| crystal | symmetry | system | functional | remark | thermoelectric power (TEP) at 600 K with doping of 1e+18 per cubic centimetre [μV K⁻¹] | thermoelectric power (TEP) at 600 K with doping of 1e+19 per cubic centimetre [μV K⁻¹] | thermoelectric power (TEP) at 600 K with doping of 1e+20 per cubic centimetre [μV K⁻¹] | thermoelectric power (TEP) at 600 K with doping of 1e+21 per cubic centimetre [μV K⁻¹] |
|---|---|---|---|---|---|---|---|---|
| bismuth scandium selenide (BiScSe3) | P21/m, #11 | conduction-band electrons | r²SCAN + SOC | The undoped crystal's own electrons and holes change the coefficient by 10 μV/K or more up to 10¹⁸ per cm³ at 600 K and up to 10¹⁹ at 900 K, and the second set's often at heavier doping and lower temperature too. Those values hang on the gap, and on giving electrons and holes the same relaxation time. r2SCAN usually makes a gap too narrow. HSE06 gives these bands a gap of 0.84 eV | -518 | -347 | -167 | -39 |
| C12H12CdN12 | P-1 | holes | HSE06 + SOC | The holes are so heavy that they may hop rather than move in bands, which the calculation assumes | 817 | 619 | 421 | 226 |
| LaHBr2 | P63/mmc | electrons | r²SCAN + SOC | The electrons are so heavy that they may hop rather than move in bands, which the calculation assumes | -869 | -670 | -472 | -276 |
| cubic hafnium vanadate | Pa-3, #205 | conduction-band electrons | r²SCAN + SOC | - | -681 | -483 | -288 | -115 |